Computed values

Calculations on triclinic HgI2Cl (P1) with PET-MAD-S 1.6+D3(BJ) (machine-learned potential) yield a unit-cell volume (Z = 2) of 291.2 Å³.
Calculations on moncheite (PtTe2) with DFT-LDA yield a unit-cell volume of 72.34 Å³ and a number of formula units Z of 1.
With optB88-vdW, we obtain for gamma-TiCu (P4/nmm) a unit-cell volume (4 atoms) of 57.15 Å³ and a volume per atom of 14.29 Å³.
With AM05, we obtain for hexagonal NbAuMg (P63/mmc) a unit-cell volume (Z = 2) of 103.4 Å³.
Calculations on rhombohedral FeTiReO7 (R3) with r2SCAN+U yield a unit-cell volume (hexagonal axes) of 557.1 Å³ and a number of atoms in the cell of 30.
With DFT (PBEsol), we obtain for cubic Sc3Al (Pm-3m) a unit-cell volume of 83.69 Å³, a number of formula units Z of 1 and a volume per atom of 20.92 Å³.
With r2SCAN meta-GGA, we obtain for Ba3Ca3CuSb2 (P-62m) a unit-cell volume of 326.4 Å³, a number of atoms in the cell of 9 and a volume per atom of 36.27 Å³.
With DFT-LDA, we obtain for rhombohedral PdCo2Sn4 (R-3m) a unit-cell volume (hexagonal axes) of 382.7 Å³ and a number of atoms in the cell of 21.